{"formula": "Ti₈Mo₂NiPt", "sg": "I4/mmm, No. 139", "xc": "PBEsol+DMFT", "Sommerfeld coefficient γ [mJ/(mol K²)]": 41.18}
{"formula": "Ba₃In₂Ge₂", "sg": "C2/m, No. 12", "xc": "r²SCAN", "energy above the ground-state hull [meV/atom]": 80, "cohesive energy [eV atom⁻¹]": 3.28, "N(EF) [per eV per atom]": 0.48, "unrenormalized Sommerfeld coefficient γ0 [mJ/(mol K²)]": 7.98, "crystal density [g/cm^3]": 5.47}
{"formula": "Ba2CuGe2Si", "sg": "Fmmm", "xc": "r²SCAN", "energy above the ground-state hull [meV/atom]": 3, "cohesive energy [eV atom⁻¹]": 3.96, "N(EF) [per eV per atom]": 0.15, "unrenormalized Sommerfeld coefficient γ0 [mJ/(mol K²)]": 2.16, "crystal density [g/cm^3]": 5.40}
{"formula": "TiAlSb", "sg": "P4/nmm, No. 129", "xc": "PBEsol+DMFT", "Sommerfeld coefficient γ [mJ/(mol K²)]": 7.665}